Calculated properties

* RbSrTiBr6 (space group #9): r2SCAN+U+rVV10 shifted to the HSE06 gap refractive index at 589 nm (along c) 1.92, refractive index at 589 nm (along b) 1.94, refractive index at 589 nm (along a) 1.96
* FePdTeO6 (space group #102): r2SCAN+U shifted to the HSE06 gap refractive index at 589 nm (across c) 1.38, refractive index at 589 nm (along c) 2.71
* BaSrRu2O8 (space group #148): r2SCAN shifted to the HSE06 gap refractive index at 589 nm (across c) 2.17, refractive index at 589 nm (along c) 2.14
* LiMgPSe4 (space group #82): r2SCAN+rVV10 shifted to the HSE06 gap refractive index at 589 nm (across c) 2.39, refractive index at 589 nm (along c) 2.27
* Tl4TeBr2 (space group I-42d): r2SCAN shifted to the HSE06 gap + spin-orbit coupling refractive index at 589 nm (across c) 3.93, refractive index at 589 nm (along c) 3.63
* PbSnBr4 (space group #10): r2SCAN+rVV10 shifted to the HSE06 gap refractive index at 589 nm (along a) 2.33, refractive index at 589 nm (along b) 2.42, refractive index at 589 nm (along c) 2.42
* LaYV2O8 (space group #119): r2SCAN shifted to the HSE06 gap refractive index at 589 nm (across c) 2.01, refractive index at 589 nm (along c) 2.18
* CsCeNb2O7 (space group #123): r2SCAN+U shifted to the HSE06 gap refractive index at 589 nm (across c) 2.08, refractive index at 589 nm (along c) 2.20
* C20H24N4O6 (space group #2): r2SCAN+rVV10 shifted to the HSE06 gap refractive index at 589 nm (at 39° from c) 1.55, refractive index at 589 nm (at 41° from b) 1.76, refractive index at 589 nm (at 51° from c) 1.85
* C17H18O3 (space group #2): r2SCAN+rVV10 shifted to the HSE06 gap refractive index at 589 nm (at 5° from b) 1.59, refractive index at 589 nm (at 15° from a) 1.80, refractive index at 589 nm (at 13° from c) 1.93
* cerium tetrabromide (space group #12): r2SCAN+rVV10 shifted to the HSE06 gap refractive index at 589 nm (along c) 2.75, refractive index at 589 nm (perpendicular to the bc plane) 3.08, refractive index at 589 nm (along b) 3.52
* C16H23NO8 (space group #1): r2SCAN+rVV10 shifted to the HSE06 gap refractive index at 589 nm (at 56° from b) 1.56, refractive index at 589 nm (at 34° from b) 1.63, refractive index at 589 nm (at 47° from a) 1.73
* I-gold monobromide: r2SCAN+rVV10 shifted to the HSE06 gap refractive index at 589 nm (across c) 2.47, refractive index at 589 nm (along c) 2.63
* Ca2MnAsO6 (space group #11): r2SCAN+U shifted to the HSE06 gap refractive index at 589 nm (at 29° from a) 2.04, refractive index at 589 nm (at 32° from c) 2.16, refractive index at 589 nm (along b) 2.16
* Rb2LaPrO4 (space group #10): r2SCAN shifted to the HSE06 gap refractive index at 589 nm (perpendicular to the ab plane) 1.83, refractive index at 589 nm (along b) 1.92, refractive index at 589 nm (along a) 1.92
* potassium germyl (space group #11): r2SCAN shifted to the HSE06 gap refractive index at 589 nm (perpendicular to the ab plane) 2.00, refractive index at 589 nm (along b) 2.04, refractive index at 589 nm (along a) 2.06
* PdTeSe3 (space group P-1): r2SCAN+rVV10 shifted to the HSE06 gap refractive index at 589 nm (at 8° from c) 3.17, refractive index at 589 nm (at 9° from b) 4.24, refractive index at 589 nm (nearly perpendicular to the bc plane) 4.36
* AgAl2O2(AsO4) (space group #15): r2SCAN shifted to the HSE06 gap refractive index at 589 nm (along a) 1.71, refractive index at 589 nm (along b) 1.73, refractive index at 589 nm (perpendicular to the ab plane) 1.76
* Tl5Se2Br (space group #140): r2SCAN shifted to the HSE06 gap + spin-orbit coupling refractive index at 589 nm (across c) 4.44, refractive index at 589 nm (along c) 4.19
* K2LaCl5 (space group #62): r2SCAN+rVV10 shifted to the HSE06 gap refractive index at 589 nm (along a) 1.72, refractive index at 589 nm (along b) 1.72, refractive index at 589 nm (along c) 1.73
* InGa2AlO6 (space group #15): r2SCAN shifted to the HSE06 gap refractive index at 589 nm (along a) 1.85, refractive index at 589 nm (along b) 1.88, refractive index at 589 nm (perpendicular to the ab plane) 1.89
* BaBeNpS4 (space group #11): r2SCAN shifted to the HSE06 gap refractive index at 589 nm (at 5° from c) 2.50, refractive index at 589 nm (along b) 2.75, refractive index at 589 nm (nearly perpendicular to the bc plane) 3.03
* C6H4O2NCl (space group P-1): r2SCAN+rVV10 shifted to the HSE06 gap refractive index at 589 nm (nearly perpendicular to the bc plane) 1.52, refractive index at 589 nm (at 14° from c) 1.91, refractive index at 589 nm (at 41° from b) 2.04
* Na2SrPaF8 (space group I-4m2): r2SCAN shifted to the HSE06 gap refractive index at 589 nm (across c) 1.46, refractive index at 589 nm (along c) 1.47